Te (10-10) (P3$_1$21) covered by Mo$_2$B (101) (I4/mcm); r2SCAN+rVV10 with HSE06 band edges (remark: this method failed a lab check: a barrier's change between two metals on one substrate); E$_c$ − E$_F$ at the interface 0.33 eV; E$_F$ − E$_v$ at the interface 0.09 eV
4H SiC (10-10) covered by Cu$_3$Ge (100) (Pmmn); r2SCAN+rVV10 with HSE06 band edges (remark: this method failed a lab check: a barrier's change between two metals on one substrate); E$_c$ − E$_F$ at the interface 1.79 eV; E$_F$ − E$_v$ at the interface 1.35 eV